Simulation summary

* CdZnGe2P4 (space group I-4), (100) surface: the study of adsorption in HSE06+D4 (starting from r²SCAN's structures) CO adsorption energy (HSE06+D4) -0.37 eV
* La2SbN (space group P4/nmm), (001) surface: the study of adsorption in HSE06+D4 (starting from r²SCAN's structures) CO adsorption energy (HSE06+D4) -0.36 eV